Computed values

crystal  space group  system  experiment  functional  remark  result
W2VS3Se3  Cm  -3% biaxial strain in the (100) plane  -  PBEsol+DMFT  -  electronic heat capacity coefficient γ 13.185 mJ/(mol K²)
CoMo$_{2}$W$_{2}$  Cm  (010) face, film 4.7 angstroms in thickness  -  PBEsol+DMFT  -  electronic heat capacity coefficient γ 28.100 mJ/(mol K²)
PdV$_{2}$C  P6$_{3}$/mmc  -  -  r2SCAN  -  energy above hull 23 meV/atom; cohesive energy 5.75 eV/atom; states at Fermi level 0.75 per eV per atom; unenhanced Sommerfeld coefficient 7.04 mJ/(mol K²); density 7.80 g/cm³
amorphous Nb78Ge22  -  -  -  r2SCAN  a learned potential made the glass  vibrational entropy at 300 K 4.05 k_B per atom; zero-point energy 30.9 meV/atom
α-Sm2S3  Pnma  -  Sm2S3 (phase not stated): standard entropy 179 J/(mol K) (298.15 K)  r2SCAN  -  vibrational entropy (50 K) 15.5 J/(mol K); vibrational entropy (100 K) 51.5 J/(mol K); vibrational entropy (200 K) 115.0 J/(mol K); vibrational entropy (298 K) 159.5 J/(mol K); vibrational entropy (600 K) 243.5 J/(mol K); vibrational entropy (1000 K) 306.5 J/(mol K)
In$_{2}$Pd$_{4}$YSr  P$\bar{6}$m2  -  -  r2SCAN  -  energy above hull 21 meV/atom; cohesive energy 4.17 eV/atom; states at Fermi level 0.52 per eV per atom; unenhanced Sommerfeld coefficient 9.76 mJ/(mol K²); density 7.95 g/cm³
ZrVMo14  Cmmm  -  -  r2SCAN  -  energy above hull 38 meV/atom; cohesive energy 5.59 eV/atom; states at Fermi level 0.52 per eV per atom; unenhanced Sommerfeld coefficient 19.5 mJ/(mol K²); density 9.77 g/cm³
Bi$_{2}$Sn$_{2}$Ba  I4/mmm  -  -  r²SCAN+rVV10  -  energy above hull 95 meV/atom; cohesive energy 3.25 eV/atom; states at Fermi level 0.52 per eV per atom; unenhanced Sommerfeld coefficient 6.15 mJ/(mol K²); density 7.55 g/cm³; formation energy with spin-orbit coupling -0.401 eV/atom
Pb3NiHo5  P63/mcm  -  -  r2SCAN  4f levels left out  energy above hull 13 meV/atom; states at Fermi level 0.73 per eV per atom; unenhanced Sommerfeld coefficient 15.48 mJ/(mol K²); density 10.57 g/cm³; formation energy with spin-orbit coupling -0.669 eV/atom
Pd$_{2}$BaSb  Pmmn  -  -  r²SCAN+rVV10  -  energy above hull 11 meV/atom; cohesive energy 4.30 eV/atom; states at Fermi level 0.43 per eV per atom; unenhanced Sommerfeld coefficient 4.08 mJ/(mol K²); density 7.76 g/cm³; formation energy with spin-orbit coupling -0.820 eV/atom
ordered Hf$_{0.5}$Zr$_{0.5}$IrCoCd  P$\bar{4}$m2  lattice fixed to that of HfZrIr$_{2}$Co$_{2}$In$_{2}$  -  PBEsol+DMFT  -  electronic heat capacity coefficient γ 3.344 mJ/(mol K²)
GaCo$_{5}$La$_{5}$  Cmcm  -  -  r2SCAN  -  energy above hull 82 meV/atom; cohesive energy 4.29 eV/atom; states at Fermi level 0.71 per eV per atom; unenhanced Sommerfeld coefficient 18.5 mJ/(mol K²); density 7.30 g/cm³
ordered TiS$_{0.5}$Se$_{0.5}$Te  Pm  -  -  PBEsol+DMFT  -  electronic heat capacity coefficient γ 2.913 mJ/(mol K²)
Zn2GaAl  P4/mmm  -  -  r2SCAN  -  energy above hull 72 meV/atom; cohesive energy 2.27 eV/atom; states at Fermi level 0.29 per eV per atom; unenhanced Sommerfeld coefficient 2.76 mJ/(mol K²); density 6.10 g/cm³
SrNi2Al9  I41/amd  -  -  r2SCAN  -  energy above hull 44 meV/atom; cohesive energy 3.96 eV/atom; states at Fermi level 0.35 per eV per atom; unenhanced Sommerfeld coefficient 10.0 mJ/(mol K²); density 3.79 g/cm³
Al$_{2}$Ti$_{6}$PN  C2/m  -  -  PBEsol+DMFT  -  electronic heat capacity coefficient γ 20.79 mJ/(mol K²)
Hg2Ge2AsP3  No. 5  -  -  r2SCAN  -  vibrational entropy (50 K) 51.2 J/(mol K); vibrational entropy (100 K) 111.2 J/(mol K); vibrational entropy (200 K) 208.0 J/(mol K); vibrational entropy (298 K) 277.6 J/(mol K); vibrational entropy (600 K) 409.6 J/(mol K); vibrational entropy (1000 K) 510.4 J/(mol K)
ZrMo5  C2/m  -  -  r2SCAN  -  energy above hull 53 meV/atom; cohesive energy 5.65 eV/atom; states at Fermi level 0.49 per eV per atom; unenhanced Sommerfeld coefficient 6.90 mJ/(mol K²); density 9.59 g/cm³
In$_{5}$Fe$_{2}$Hf$_{4}$  P2/m  -  -  r2SCAN  -  energy above hull 7 meV/atom; cohesive energy 4.50 eV/atom; states at Fermi level 0.40 per eV per atom; unenhanced Sommerfeld coefficient 10.4 mJ/(mol K²); density 10.52 g/cm³; formation energy with spin-orbit coupling -0.252 eV/atom
Ni$_{3}$Al$_{2}$As  R$\bar{3}$m  -  -  PBEsol+DMFT  -  electronic heat capacity coefficient γ 5.718 mJ/(mol K²)
Sr2Pt3O8  R-3m  -  -  r2SCAN  -  isochoric heat capacity (50 K) 40 J/(mol K); isochoric heat capacity (100 K) 99 J/(mol K); isochoric heat capacity (200 K) 190 J/(mol K); isochoric heat capacity (298 K) 244 J/(mol K); isochoric heat capacity (600 K) 300 J/(mol K); isochoric heat capacity (1000 K) 315 J/(mol K)
PdPtZr$_{2}$Si$_{2}$  Pmn2$_{1}$  -  -  PET-OMAD-S (machine-learned potential)  -  lowest optical phonon at the zone centre (negative if imaginary) 91.51 cm⁻¹; mean linear thermal expansion coefficient at 300 K 8.766 10⁻⁶/K; mean Grüneisen parameter at 300 K 1.883; heat capacity at constant pressure at 300 K 137.76 J/(mol K); entropy at 298.15 K 173.46 J/(mol K)
ordered Hf$_{0.5}$Ti$_{0.5}$Fe$_{2}$  P$\bar{3}$m1  -  -  r2SCAN  -  energy above hull 15 meV/atom; cohesive energy 5.18 eV/atom; states at Fermi level 0.50 per eV per atom; unenhanced Sommerfeld coefficient 3.54 mJ/(mol K²); density 8.94 g/cm³; formation energy with spin-orbit coupling -0.227 eV/atom
Pd$_{12}$Fe$_{3}$Cr  P4/mmm  -  -  r2SCAN  -  energy above hull 11 meV/atom; cohesive energy 4.32 eV/atom; states at Fermi level 0.67 per eV per atom; unenhanced Sommerfeld coefficient 25.1 mJ/(mol K²); density 10.72 g/cm³
Al$_{2}$NiFe  P4/mmm  -  -  PBEsol+DMFT  -  electronic heat capacity coefficient γ 6.060 mJ/(mol K²)
Ba4GaAl3  Pmm2  -  -  r2SCAN  -  energy above hull 63 meV/atom; cohesive energy 2.98 eV/atom; states at Fermi level 0.80 per eV per atom; unenhanced Sommerfeld coefficient 15.04 mJ/(mol K²); density 3.90 g/cm³
vanadium tetraphosphide (VP$_{4}$)  C2/c  -1.6% biaxial strain parallel to (100)  -  PBEsol+DMFT  -  electronic heat capacity coefficient γ 7.690 mJ/(mol K²)
Zn$_{2}$Mo$_{3}$N  P4$_{1}$32  -  -  r2SCAN  -  isochoric heat capacity (50 K) 29.4 J/(mol K); isochoric heat capacity (100 K) 78.0 J/(mol K); isochoric heat capacity (200 K) 117.0 J/(mol K); isochoric heat capacity (298 K) 132.0 J/(mol K); isochoric heat capacity (600 K) 144.6 J/(mol K); isochoric heat capacity (1000 K) 147.6 J/(mol K)
Zn$_{2}$Pt$_{8}$Mn  C2/m  -  -  r2SCAN  -  energy above hull 52 meV/atom; cohesive energy 5.09 eV/atom; states at Fermi level 0.63 per eV per atom; unenhanced Sommerfeld coefficient 16.4 mJ/(mol K²); density 17.73 g/cm³; formation energy with spin-orbit coupling -0.377 eV/atom
Np$_{2}$NaS$_{3}$  Immm  -  -  r2SCAN  -  energy above hull 35 meV/atom; cohesive energy 5.05 eV/atom; states at Fermi level 0.42 per eV per atom; unenhanced Sommerfeld coefficient 5.94 mJ/(mol K²); density 7.04 g/cm³; formation energy with spin-orbit coupling -1.825 eV/atom
PdCa$_{3}$N  Pmma  -  -  r2SCAN  -  energy above hull 115 meV/atom; cohesive energy 3.72 eV/atom; states at Fermi level 0.29 per eV per atom; unenhanced Sommerfeld coefficient 3.40 mJ/(mol K²); density 3.65 g/cm³
ScHfCo2  P4/mmm  (110) surface, 6.6 Å film  -  PBEsol+DMFT  -  electronic heat capacity coefficient γ 9.580 mJ/(mol K²)